According to phonons alone in r2SCAN, at 300 K, orthorhombic La3AsS2 (Immm) has an electron mean free path λ at 300 K (r2SCAN, with any SOC correction) of 9.0 nm and a resistivity due to electron-phonon scattering at 300 K of 18.07 μΩ cm.
At the r2SCAN + spin-orbit coupling level, holes in monoclinic V2CaO6 (C2/m) (remark: The holes are so heavy that they may hop rather than move in bands, which the calculation assumes) shows a Seebeck coefficient at 300 K and a carrier concentration of 1e+18 cm⁻³ of 773 uV/K, a Seebeck coefficient at 300 K and a carrier concentration of 1e+19 cm⁻³ of 575 uV/K, a Seebeck coefficient at 300 K and a carrier concentration of 1e+20 cm⁻³ of 380 uV/K and a Seebeck coefficient at 300 K and a carrier concentration of 1e+21 cm⁻³ of 202 uV/K.
According to r²SCAN, monoclinic AlAu2Mg3Ca2 (Cm) has a rigidity modulus of 22.4 GPa, a Young modulus of 58.5 GPa, a Poisson's ratio (μ) of 0.31, a volumetric mass density of 5.21 g cm⁻³, a bulk modulus (K) of 50.2 GPa and a universal elastic anisotropy (AU) of 2.1.
At the r2SCAN+rVV10 level, tetragonal CaTlCs2Cl5 (P4/mmm) shows a principal EFG component Vzz at the Cs site of -3.89 ×10²¹ V/m², a Cs-site field-gradient asymmetry parameter of 0.00, a modulus of the cesium nuclear quadrupole coupling e²Qq/h of 0.323 MHz, a highest-frequency Cs NQR line of 0.069 MHz, a principal EFG component Vzz at the Tl site of -13.7 ×10²¹ V/m² and a Tl-site field-gradient asymmetry parameter of 0.00.
At the r²SCAN level, monoclinic GaMgCa4 (C2/c) shows a modulus of the gallium nuclear quadrupole coupling e²Qq/h of 37.6 MHz and a highest-frequency Ga NQR line of 19.8 MHz.
According to r²SCAN, orthorhombic RhPSe (Pca21) has a hull distance of 0.0 meV/atom, a cohesive energy of 4.54 eV/atom and a volumetric mass density of 7.13 g cm⁻³. Measurements on RhPSe (pyrite-type derivative) find a density of 7.26 g/cm³ (298 K, ordered, X-ray density).
According to r2SCAN+rVV10, rhombohedral La2TeS (R-3m) has a principal EFG component Vzz at the S site of -0.14 ×10²¹ V/m², a S-site field-gradient asymmetry parameter of 0.00, a modulus of the sulfur nuclear quadrupole coupling e²Qq/h of 0.233 MHz and a highest-frequency S NQR line of 0.116 MHz.
At the optB88-vdW level, orthorhombic HfO3 (Cmcm) shows an electron effective mass m* of 1.02 m_0.
At the r2SCAN+U level, trigonal PdCoTeO6 (P-31c) (at 300 K) shows a heat-carrier mean free path (median) of 58 nm, a v_median of heat-carrying phonons of 3.2 km s⁻¹ and a median τ of heat-carrying phonons of 15 ps.
According to r2SCAN+U, tetragonal SnCrSbO6 (P42nm) has a mean onsite force constant of the chromium atoms of 356 N/m, a mean onsite force constant of the tin atoms of 432 N/m, a mean onsite force constant of the antimony atoms of 567 N/m and a mean onsite force constant of the oxygen atoms of 256 N/m.
According to r²SCAN, monoclinic Mg2As2O7 (102) (P21/c) has a specific surface energy of 0.90 J/m².
At the r²SCAN level, trigonal Re2CeBa3N8 (P-3m1) shows a rigidity modulus of 43.9 GPa, a Young modulus of 113 GPa, a Poisson's ratio (μ) of 0.28, a volumetric mass density of 6.82 g cm⁻³, a bulk modulus (K) of 85.4 GPa and a universal elastic anisotropy (AU) of 0.70.